Calculated properties

Q: What does r2SCAN give for Bi4SeS3I4 (Pm)?
A: The unit cell volume (12 atoms) is 400.7 Å³.

Task: estimate the r2SCAN result for KRbNa2ZrTe4 (P2).
Answer: volume of the unit cell (Z = 1) 386.6 Å³

Task: estimate the r2SCAN result for Li6O2(O2) (P3m1).
Answer: unit cell volume 167.0 Å³, number of atoms in the cell 20 and volume per atom 8.350 Å³

Task: estimate the r2SCAN result for SrGeP (P4/nmm).
Answer: unit-cell volume 157.9 Å³ and number of formula units Z 2

Task: estimate the rev-vdW-DF2 result for BP (P63/mmc).
Answer: conventional cell volume (4 atoms) 63.84 Å³

Task: estimate the WC result for LiMgAgSn (F-43m).
Answer: unit cell volume 296.6 Å³ and number of atoms in the cell 16

Task: estimate the PET-MAD-S 1.6 (machine-learned potential) result for GaBP2 (P-4m2).
Answer: volume of the conventional unit cell (4 atoms) 62.35 Å³

Task: estimate the r2SCAN+rVV10 result for CaPt3S4 (Pm-3n).
Answer: unit cell volume (16 atoms) 288.5 Å³

Task: estimate the r2SCAN result for KHgO (C2/m).
Answer: conventional cell volume (12 atoms) 300.6 Å³ and volume per atom 25.05 Å³

Q: What does r2SCAN give for KLi2LaBr6 (R3)?
A: The unit cell volume (hexagonal axes) is 911.6 Å³ and the number of atoms in the cell is 30.

Task: estimate the PBEsol result for InGaN2 (P3m1).
Answer: cell volume (12 atoms) 160.8 Å³

Q: What does PET-MAD-S 1.6 (machine-learned potential) give for ZrTiGe2 (Amm2)?
A: The unit cell volume is 140.1 Å³ and the number of atoms in the cell is 8.